{"formula": "Ni1 P4 Si3", "sg": "I4̄2m, #121", "case": "ε_biax = -1% in the (001) plane", "xc": "SevenNet-0 (machine-learned potential)", "strain energy Es [meV per atom]": 0.681, "⟨σ∥⟩ (tension positive) [GPa]": -0.604}
{"formula": "potassium tetrabromopalladate(II)", "sg": "P4/mmm, #123", "case": "uniaxial strain ∥ [001]: +3%, transverse dimensions constant", "xc": "LDA", "strain energy Es [meV per atom]": 2.156, "σ (uniaxial, tension positive) [GPa]": 0.730}
{"formula": "Al2 Ga1 N3", "sg": "I4/mmm, #139", "case": "uniaxial strain ∥ [100]: +3%, transverse dimensions constant", "xc": "PET-OMat-S (machine-learned potential)", "strain energy Es [meV per atom]": 11.90, "σ (uniaxial, tension positive) [GPa]": 13.95}
{"formula": "fcc copper", "case": "ε_biax = +2.25% in the (001) plane", "xc": "GFN1-xTB (tight binding)", "strain energy Es [meV per atom]": 1.288, "⟨σ∥⟩ (tension positive) [GPa]": 0.677}
{"formula": "zinc-blende aluminum arsenide", "sg": "F4̄3m, #216", "case": "-3% [111] uniaxial strain", "xc": "PET-OMat-S (machine-learned potential)", "strain energy Es [meV per atom]": 8.204, "σ (uniaxial, tension positive) [GPa]": -3.728}
{"formula": "InAl2PAs2", "sg": "P3m1", "case": "-2.25% uniaxial strain along [1-100], other dimensions held", "xc": "GFN1-xTB (tight binding)", "strain energy Es [meV per atom]": 2.753, "σ (uniaxial, tension positive) [GPa]": -1.435}
{"formula": "2H-silver", "case": "ε_biax = -0.5% in the (0001) plane", "xc": "r2SCAN", "remark": "doubtful", "strain energy Es [meV per atom]": 0.581}
{"formula": "As1 Ga1 P2", "case": "two-dimensional (2D) nanosheet, ε = +1.5% along the shortest lattice translation, zero transverse strain", "xc": "PBE", "strain energy Es [meV per atom]": 1.624, "uniaxial membrane stress (negative in compression) [N/m]": 1.108}
{"formula": "CdAs2O6", "sg": "P-31m", "case": "+2.25% uniaxial strain along [0001]", "xc": "PET-OMAD-S (machine-learned potential)", "strain energy Es [meV per atom]": 2.324, "σ (uniaxial, tension positive) [GPa]": 2.925}
{"formula": "hexagonal diamond silicon", "sg": "P6₃/mmc, #194", "case": "(0001) plane strained biaxially by +3%, remaining dimensions unchanged", "xc": "PET-OMAD-S (machine-learned potential)", "strain energy Es [meV per atom]": 22.64, "⟨σ∥⟩ (tension positive) [GPa]": 5.814}
{"formula": "ordered Sc₀.₇₅Al₀.₂₅N", "sg": "R3̄m, #166", "case": "-0.8% [0001] uniaxial strain", "xc": "PET-MAD-S 1.6+D3(BJ) (machine-learned potential)", "strain energy Es [meV per atom]": 0.904, "σ (uniaxial, tension positive) [GPa]": -3.570}
{"formula": "graphite (carbon)", "sg": "P6₃/mmc, #194", "case": "ε_biax = -1% in the (0001) plane", "xc": "r²SCAN+rVV10", "strain energy Es [meV per atom]": 7.404, "⟨σ∥⟩ (tension positive) [GPa]": -13.61}